DFT results

Task: estimate the r2SCAN result for Ga3Sr8N8 [C2/m].
Answer: g(EF) 0.080 per eV per atom

Q: What does rVV10 give for AuNi4Sc [F-43m] (under uniaxial strain of +3.6% in the [111] direction)?
A: The density of states within about 0.2 eV of the Fermi energy is 1.146 states/eV per atom, the strain energy per atom is 10.44 meV atom⁻¹ and the uniaxial stress σ (positive in tension) is 6.910 GPa.

Q: What does r2SCAN give for WMo2CrC4 [Cm]?
A: The atomic volume is 9.9 Å3/atom.

Task: estimate the PET-OMAD-S (machine-learned potential) result for SrCaMg2Zn2Ge4 [C222] (+2% uniaxial strain along [001]).
Answer: strain energy per atom 1.537 meV atom⁻¹ and uniaxial stress σ (positive in tension) 1.137 GPa